Simulation summary

At the DFT (r2SCAN) level, Zr6CN5 (space group C2/m, No. 12) shows a density of 7.12 g/cm³, an energy above competing phases of 1 meV/atom, a cohesive energy of 7.29 eV/atom and a states at Fermi level of 0.27 per eV per atom.

At the r²SCAN+rVV10 level, the lithium cerium copper telluride LiCeCuTe4 (space group P4/nmm, No. 129) shows a density of 6.36 g/cm³, an energy above competing phases of 58 meV/atom, a cohesive energy of 3.75 eV/atom and a states at Fermi level of 0.38 per eV per atom.

According to DFT (r2SCAN), CaHfN2 (space group I41/amd) has a density of 7.95 g/cm³, an energy above competing phases of 114 meV/atom and a cohesive energy of 6.21 eV/atom.

According to r²SCAN+rVV10, amorphous Ge11Te71Se18 (remark: a learned potential made the glass) has a density of 5.35 g/cm³.

According to DFT (r2SCAN), Rb4Ir4Pt4Ge3SiAs4 (space group P4mm) has a density of 8.70 g/cm³, an energy above competing phases of 55 meV/atom, a cohesive energy of 4.61 eV/atom and a states at Fermi level of 0.40 per eV per atom.

According to DFT (r2SCAN), the Cu-Ru-Nb-Ir compound Cu3Ru3NbIr (space group P3m1, No. 156) has a density of 11.88 g/cm³, a mean distance to the nearest neighbour of 2.588 Å, a lattice constant a of 5.418 Å, a lattice constant c of 8.566 Å, a mean distance from Ir to its 12 nearest neighbours of 2.680 Å and a mean distance from Nb to its 12 nearest neighbours of 2.700 Å.

According to DFT (r2SCAN), the Sc-Ni-Ir compound Sc4Ni3Ir (space group Pmmm, No. 47) has a density of 7.16 g/cm³, an energy above competing phases of 9 meV/atom, a cohesive energy of 5.29 eV/atom and a states at Fermi level of 0.59 per eV per atom.

At the r²SCAN+rVV10 level, amorphous germanium-antimony-tellurium-selenium (25 at.% Ge, 25 at.% Sb, 26 at.% Te and 24 at.% Se) (remark: a learned potential made the glass) shows a density of 5.428 g/cm³, a Young's modulus of 26.058 GPa, a mean coordination of 2.830, a mean bond length of 2.678 Å and a formation energy of -0.034 eV/atom.

At the r²SCAN+rVV10 level, YAu4P2F (space group Pmmn) shows a density of 10.57 g/cm³, an energy above competing phases of 294 meV/atom, a cohesive energy of 4.26 eV/atom and a states at Fermi level of 0.30 per eV per atom.

According to r²SCAN+rVV10, the strontium bismuth fluoride Sr2BiF2 (space group I4/mmm, No. 139) has a density of 5.99 g/cm³, an energy above competing phases of -9 meV/atom, a cohesive energy of 4.64 eV/atom and a states at Fermi level of 0.14 per eV per atom.

According to r²SCAN+rVV10, Th5As4Te (space group R-3m) has a density of 9.50 g/cm³, an energy above competing phases of 5 meV/atom, a cohesive energy of 6.18 eV/atom and a states at Fermi level of 0.58 per eV per atom.

At the DFT (PBEsol) level, the barium yttrium oxide Ba3Y4O9 (space group R3, No. 146) shows a density of 5.68 g/cm³ and an energy above competing phases of 11 meV/atom.

At the DFT (r2SCAN) level, tantalum-nickel glass (73 at.% Ta and 27 at.% Ni) (remark: a learned potential made the glass; some cells are partly ordered) shows a density of 15.1 g/cm³.

According to DFT (r2SCAN), Li2ZnS2 (space group P3m1) has a density of 2.88 g/cm³, an energy above competing phases of 42 meV/atom and a cohesive energy of 3.36 eV/atom.

According to DFT (PBEsol), the lanthanum rhodium telluride La2RhTe (space group R-3m, No. 166) has a density of 7.280 g/cm³, a mean distance to the nearest neighbour of 2.997 Å, a lattice constant a of 4.221 Å, a lattice constant c of 22.54 Å and a mean distance from the Rh site to its 6 nearest neighbours of 2.907 Å.

According to DFT (r2SCAN), scheelite-type potassium perruthenate has a density of 3.37 g/cm³, an energy above competing phases of -17 meV/atom and a cohesive energy of 4.31 eV/atom. Experimentally, it has a density of 3.32 g/cm³.

At the r²SCAN+rVV10 level, the copper bismuth antimonide CuBiSb2 (space group P-3, No. 147) shows a density of 7.87 g/cm³, an energy above competing phases of 34 meV/atom, a cohesive energy of 3.04 eV/atom and a states at Fermi level of 0.15 per eV per atom.

According to DFT (r2SCAN), AuInSiTe4 (space group C2) has a density of 5.77 g/cm³, an energy above competing phases of 64 meV/atom and a cohesive energy of 2.98 eV/atom.

At the r²SCAN+rVV10 level, Ga2Al2Si11C11O6 (space group P3m1) shows a density of 3.68 g/cm³, an energy above competing phases of 147 meV/atom and a cohesive energy of 6.26 eV/atom.

According to DFT (r2SCAN), Au4Sn3Sb (space group Pmm2) has a density of 11.80 g/cm³, a mean distance to the nearest neighbour of 2.803 Å and a mean distance from Sn to its 7 nearest neighbours of 3.011 Å.

At the DFT (r2SCAN) level, the Lu-Y-Au compound LuY2Au6 (space group I4/mmm, No. 139) shows a density of 13.81 g/cm³, an energy above competing phases of 2 meV/atom, a cohesive energy of 4.57 eV/atom and a states at Fermi level of 0.34 per eV per atom.

At the r²SCAN+rVV10 level, amorphous (Ti0.48Zr0.29Si0.23)O2 (remark: a learned potential made the glass) shows a density of 3.86 g/cm³.

At the DFT (r2SCAN) level, the scandium rhodium antimonide Sc4Rh3Sb3 (space group I-43d, No. 220) shows a density of 7.13 g/cm³ and a cohesive energy of 4.98 eV/atom.

At the DFT (r2SCAN) level, Ba3GeO5 (space group I4/mcm, No. 140) shows a density of 6.02 g/cm³, an energy above competing phases of -9 meV/atom and a cohesive energy of 5.42 eV/atom. When Ba3GeO5 (tetragonal) is measured, the density is 5.79 g/cm³.